DFT results

Q: What does PET-OMat-S (machine-learned potential) give for Mg2Pb2STe2Se (#38)?
A: The volume of the conventional unit cell (16 atoms) is 478.9 Å³.